Simulation summary

crystal & symmetry & theory & valence band effective density of states N$_{v}$ at 300 K [cm⁻³] & E(VB) − E(VB−1) in the spin channel of the valence-band maximum [eV] & ΔE to VB top of opposite spin [eV] \\
\hline
Cs1 K2 O2 Pt1 & Pnnm & r2SCAN+rVV10 & 8.4e+20 & 0.00 & 0.26 \\
Ba1 F7 Fe1 Mn1 & P2$_{1}$/c & r2SCAN+U & 1.1e+21 & 0.00 & 2.13 \\